DFT (PBEsol) gives Ga3NP2 [I-4m2] (+1.5% biaxial strain in the (001) plane, other dimensions held) a calculated smallest valence-to-conduction band gap at the same k-point of 0.238 eV.